DFT results

SrGaAl (space group Pnma, no. 62) by DFT-r2SCAN → conventional cell volume (12 atoms) 287.6 Å³
C2H6N6 (space group P21/c, no. 14) by r2SCAN+rVV10 → conventional cell volume 455.8 Å³, number of formula units Z 4, volume per atom 8.140 Å³
MnHf2TaN5 (space group Cmc21) by DFT-r2SCAN → conventional cell volume 455.0 Å³, number of formula units Z 4, volume per atom 12.64 Å³
ReRh2 (space group Cmcm) by optB88-vdW → conventional cell volume 170.4 Å³, number of formula units Z 4
Mg2MnHfO6 (space group R3, no. 146) by r2SCAN+U → conventional cell volume (hexagonal axes) 312.6 Å³, number of formula units Z 3
CaSrBiAsO6 (space group R3, no. 146) by DFT-HSE06 → conventional cell volume (hexagonal axes) 396.5 Å³, number of atoms in the cell 30
Sc4TiVNi6 (space group C2/m) by DFT-HSE06 → conventional cell volume (24 atoms) 356.6 Å³, volume per atom 14.86 Å³
Ag3Te2S (space group Cmcm, no. 63) by r2SCAN+rVV10 → conventional cell volume (Z = 4) 634.3 Å³
α-Mg3Bi2 (space group P-3m1) by r2SCANh → conventional cell volume 138.7 Å³, number of formula units Z 1
TaW6Cu (space group P4/mmm, no. 123) by DFT-PBEsol → conventional cell volume (8 atoms) 124.2 Å³
Ba2Ta15O32 (space group R-3, no. 148) by DFT-r2SCAN → conventional cell volume (hexagonal axes) 1876 Å³, number of formula units Z 3
Mg2IrZn2 (space group C2/c, no. 15) by DFT-r2SCAN → conventional cell volume 310.4 Å³, number of formula units Z 4
copper(I) tetrathiophosphate (space group P21, no. 4) by DFT-PBEsol → conventional cell volume 277.5 Å³, number of formula units Z 2
Cs2SF6 (space group Fm-3m) by DFT-r2SCAN → conventional cell volume (Z = 4) 729.7 Å³, volume per atom 20.27 Å³
CSi7 (space group P3m1, no. 156) by DFT (LDA) → conventional cell volume 137.4 Å³, number of formula units Z 1
Ba2MgTe3 (space group Pnma, no. 62) by r2SCAN+rVV10 → conventional cell volume 892.1 Å³, number of formula units Z 4, volume per atom 37.17 Å³